DFT (r2SCAN) predicts that Si substituting for Al (site 1 of 2) in Ga2AlAs3 (R3) (1 in 8) has a calculated maximum gap around the Fermi energy of 1.141 eV and a calculated energy separation between the highest filled and lowest empty states of 0.000 eV. r2SCANh predicts that $\mathrm{v_{Te}}^{0}$ (site 3 of 5) in Sn$_2$Ge$_4$SeTe$_5$ (#6) (24-atom cell) (remark: doubtful) has a calculated maximum gap around the Fermi energy of 0.423 eV and a calculated energy separation between the highest filled and lowest empty states of 0.423 eV.